First-principles data

When MgGeI4 (No. 12) is calculated with r2SCAN+rVV10, the χ (monolayer) is 3.27 eV, the vertical distance between the top and bottom atoms of a layer is 3.44 Å, the strain ε of the layer when freed from the bulk is 0.0 %, the repeat distance per layer in the bulk is 6.88 Å and the minimum interlayer atom–atom distance is 4.18 Å. We ran PBE on PdH (Fm-3m) and found that its shear modulus of a randomly oriented polycrystal is 37.4 GPa, its E (polycrystalline average) is 105 GPa, its Poisson's ratio (polycrystalline average) is 0.400, its single-crystal elastic constant C11 is 199 GPa, its single-crystal elastic constant C12 is 163 GPa and its single-crystal elastic constant C13 is 163 GPa. When Ba3Zn4Ga2 (No. 12) is calculated with SG4 (remark: doubtful: the cells may differ in a second way, such as a distortion that only some of them made, so their differences needn't come from the stated change), the electronic density of states near the Fermi level (within about 0.4 eV) is 0.855 states/eV per atom. We ran PET-MAD-S 1.6 (machine-learned potential) on LiAgAl2S4 (No. 82) and found that its lowest zone-center optical phonon frequency (negative if imaginary) is 67.05 cm⁻¹.